Simulation summary

crystal	space group	method	highest polar longitudinal optical phonon frequency [cm-1]
BaAgScTe3	P2_1/m	r2SCAN and r2SCAN+rVV10	239
Sr2TbRuO6	P2_1/c	r2SCAN and HSE06	727
ordered Mg0.5Hg0.5Se	Pmn2_1	r2SCAN and r2SCAN+rVV10	309
Cs2VF6	Immm	r2SCAN+U and HSE06	660
TiVO4	Pmn2_1	r2SCAN+U and HSE06	935
Th3As4	I-43d	r2SCAN and r2SCAN+rVV10	202
Y6ZnGe2S14	P3	r²SCAN	434
Rb2GeS3	C2/m	r2SCAN and r2SCAN+rVV10	466
Ba2PtH6	Cmce	r²SCAN	1729
Sr3Te2S	P-3m1	r2SCAN and r2SCAN+rVV10	241
Mg2Pt3O8	R-3m	r²SCAN	675
RbCrV2O7	P2/c	r2SCAN+U and HSE06	1045
Rb2SnAs2	Ibam	r2SCAN and r2SCAN+rVV10	234
MnCrAsO6	P42nm	r2SCAN+U and HSE06	823
wollastonite (CaSiO3)	P-1	r²SCAN	1135
Ca2SnGeN4	Pmn2_1	r²SCAN	793